DFT results

formula & symmetry & functional & result \\
\hline
Ag3HgBr2F6 & C2/m & r²SCAN & cell volume (Z = 2) 463.7 Å³; volume per atom 19.32 Å³ \\
Ni2MgSn & Fm-3m & GGA-PBE & volume of the unit cell 236.0 Å³; number of formula units Z 4 \\
Hf$_2$FeCoSb$_2$ & P-4m2 & r²SCAN & unit cell volume 112.2 Å³; number of atoms in the cell 6 \\
GeWO$_4$ & Cc & r²SCAN+D4 & volume of the unit cell 310.1 Å³; number of atoms in the cell 24 \\
CrB-type NiB & - & r²SCANh & unit cell volume 62.48 Å³; number of formula units Z 4 \\
TiVGe & Ima2 & GGA-PBEsol & conventional cell volume (Z = 4) 176.1 Å³ \\
YTeCl & P4/nmm & vdW-DF2 & cell volume V (6 atoms) 165.3 Å³ \\
HfZrCN & P4/mmm & GGA-PBE & cell volume 48.96 Å³; number of atoms in the cell 4 \\
ordered Cd$_{0.2}$Zn$_{0.8}$S$_{0.4}$Se$_{0.6}$ & Imm2 & r²SCAN & conventional cell volume (20 atoms) 450.7 Å³ \\
Ta2NbN3 & P-62m & PET-MAD-S 1.6 (machine-learned potential) & unit-cell volume (Z = 2) 129.5 Å³ \\
CrNiRuGa & F-43m & r²SCAN & cell volume (16 atoms) 203.0 Å³ \\
Na$_6$LiSc$_{14}$As$_7$S$_{14}$ & R-3 & r²SCAN & unit-cell volume (hexagonal axes) 2572 Å³; number of atoms in the cell 126; volume per atom 20.41 Å³ \\